Compound; Space group; Functional; Cell volume V (hexagonal axes, Z = 3) [Å³]
YScO2; R-3m; HISS; 199.3